| formula | space group | system | measured | functional | remark | result |
|---|---|---|---|---|---|---|
| Ti2Nb5 | I4/mmm | - | - | DFT (r2SCAN) | - | mean spins with what they induce (Ti) 1.22 μB |
| hexagonal Ti8Si | P6/mmm, No. 191 | - | - | DFT (r2SCAN) | - | volume 16.2 Å³ per atom |
| FrNaAg2Po2 | P-3m1 | - | - | r2SCAN+rVV10 | - | energy above hull 14 meV/atom; density 7.42 g/cm³; formation energy with spin-orbit coupling -0.484 eV/atom; states at Fermi level with spin-orbit coupling 0.002 per eV per atom |
| jadeite (NaAlSi2O6) | - | - | - | hybrid DFT (HSE06) | - | theoretical band gap 7.43 eV |
| trigonal Ca3STe2 | P-3m1, No. 164 | same cell size and shape as Sr3STe2 | - | M08-HX | - | theoretical smallest direct gap 4.788 eV |
| rhombohedral Sc8CN3S3 | R-3m, No. 166 | - | - | DFT (r2SCAN) | - | plasma frequency 3.20 eV; rms Fermi velocity 3.91 ×10⁵ m/s; resistivity times mean free path 20.4 ×10⁻¹⁶ Ω m²; lowest plasma frequency 2.38 eV; highest plasma frequency 3.54 eV; resistivity times mean free path along best axis 17.0 ×10⁻¹⁶ Ω m² |
| C13H9CdN5S5 | P-1 | - | - | r2SCAN+rVV10 | - | bulk over shear modulus 2.82; longitudinal sound speed 2.96 km/s; transverse sound speed 1.45 km/s; mean sound speed 1.63 km/s; Debye temperature 204 K; minimum lattice thermal conductivity 0.57 W/(m K) |
| Cs3TeO4F | P-43m | +3% biaxial strain in the (111) plane | - | HSE06+BSE | - | binding energy of the lowest direct exciton 2.710 eV; energy of the lowest bright exciton 3.393 eV |
| cubic Cu6MoO8 | Pm-3, No. 200 | - | - | DFT (r2SCAN) | - | density of states within about 0.4 eV of the Fermi level 0.734 states/eV per atom |
| monoclinic Ba2Ni5Ge4 | C2/m, No. 12 | - | - | DFT (r2SCAN) | - | width of hyperbolic range 0.00 eV; mean interband ε2 from 800 to 2500 nm 25 |
| NaVWI6 | P42/m | - | - | r2SCAN+U+rVV10 | not an altermagnet, but too close in energy to one to be ranked | spin polarisation of a current along its best direction 0.00 %; largest altermagnetic splitting 0.00 eV; mean altermagnetic splitting 0.000 eV |
| hexagonal Zr3Co2Ga4 | P-6, No. 174 | - | - | DFT (r2SCAN) | - | nearest neighbours (Co–Ga) 2.50 Å; nearest neighbours (Ga–Ga) 2.60 Å; nearest neighbours (Zr–Co) 2.67 Å |
| cubic Fr2KScBr6 | Fm-3m, No. 225 | - | - | r2SCAN+rVV10 | - | volume 37.1 Å³ per atom |
| amorphous Si0.11C0.89 (ρ = 3.115 g/cm³) | - | - | - | r2SCAN+rVV10 | a learned potential made the glass; this method failed its lab check; its conductivities tend to be low | Allen-Feldman thermal conductivity at 300 K 1.67 W/(m K); thermal diffusivity at 300 K 0.788 mm²/s |
| Sc3AsP2 | Pnma | - | - | DFT (r2SCAN) | - | interband ε2 (3 eV) 12; interband ε2 (5 eV) 10 |
| triclinic K2SnSe3 | P-1, No. 2 | - | - | r2SCAN+rVV10 | - | mean on site force constant (K) 26 N/m; mean on site force constant (Sn) 207 N/m; mean on site force constant (Se) 90 N/m |
| hexagonal YZn3N3 | P6_3/mmc, No. 194 | Mg substitutional on Y (MgY), in equilibrium with the competing phases the host would decompose into | - | r2SCAN with HSE06 band edges | - | formation energy with Fermi level in mid gap 0.32 eV |
| tetragonal ScAgF4 | P4/mmm, No. 123 | - | - | DD-PBE0 | - | theoretical smallest direct gap 6.733 eV |
| rhombohedral CaCo2Zn | R3m, No. 160 | - | - | DFT (r2SCAN) | - | mean Bader basin volume (Ca) 15.0 Å³; mean Bader basin volume (Co) 18.9 Å³; mean Bader basin volume (Zn) 19.1 Å³ |
| tetragonal La2Ni3ZnGa4 | P-4m2, No. 115 | - | - | DFT (r2SCAN) | - | field gradient Vzz (La) 6.32 ×10²¹ V/m²; field gradient's asymmetry (La) 0.03; quadrupole coupling size (La) 31.5 MHz; highest NQR line (La) 6.74 MHz; field gradient Vzz (Zn) -0.76 ×10²¹ V/m²; field gradient's asymmetry (Zn) 0.00 |
| hexagonal Nb4InSnC2 | P-6m2, No. 187 | - | - | PET-OMAD-S (machine-learned potential) | - | volume 15.5 Å³ per atom |
| ferroelectric LiNbO3 | R3c, No. 161 | - | smallest direct gap = 4.0 eV (single crystal, 298 K, direct transition) | MS-B86bl | - | theoretical smallest direct gap 4.004 eV |
| Bi2W2O9 | Pbcn | - | Bi2W2O9 (aurivillius-like): band gap = 3.0 eV | hybrid DFT (HSE06) | - | theoretical least direct gap 3.64 eV; theoretical band gap with spin-orbit coupling 3.50 eV; theoretical least direct gap with spin-orbit coupling 3.57 eV |
| cubic Ca2PCl | Fd-3m, No. 227 | - | - | hybrid DFT (HSE06) | - | energy of formation -1.80 eV per atom |
| triclinic C12H9CdN3O4 | P-1, No. 2 | - | - | r2SCAN+rVV10 shifted to the HSE06 gap | - | refractive index at 589 nm (at 9° from a) 1.62; refractive index at 589 nm (at 24° from b) 1.86; refractive index at 589 nm (at 33° from c) 2.02 |
| monoclinic K2TaNbO6 | Cm, No. 8 | +2% uniaxial deformation along [001], cell otherwise fixed | - | TASK | doubtful | mean electron mass 0.73 electron masses |
| LiNbO3-type PbNiO3 | - | - | - | hybrid DFT (HSE06) | - | sizes of the largest moments within atomic spheres (Ni) 1.69 μB |
| Zr2AlC MAX phase(10-10) | P6_3/mmc, No. 194 | - | - | RPBE | - | adsorption energy of CO by RPBE -1.40 eV |
| hexagonal BaPd2Ag3 | P6/mmm, No. 191 | - | - | DFT (r2SCAN) | - | volume 21.0 Å³ per atom |
| Ba2Au | Cmce | - | - | AM05 | doubtful: it relaxed to a cell whose proportions differ from the given one's by over 8% | energy of formation -0.33 eV per atom |
| orthorhombic AgClO4·H2O | Pbca, No. 61 | - | - | r2SCAN+rVV10 shifted to the HSE06 gap | - | refractive index at long wavelengths 1.67; electronic permittivity 2.78; refractive index at 589 nm 1.68; birefringence at long wavelengths 0.025; birefringence at 589 nm 0.025; Abbe number 66 |
| triclinic C7H12Ag3N3O6S | P-1, No. 2 | - | - | r2SCAN+rVV10 | - | electrons per atom (filled shells, N 2p) 4.4; band centre from the valence band top (filled shells, N 2p) -6.32 eV; electrons per atom (filled shells, H 1s) 0.5; band centre from the valence band top (filled shells, H 1s) -7.26 eV; electrons per atom (filled shells, S 3p) 1.5; band centre from the valence band top (filled shells, S 3p) -7.58 eV |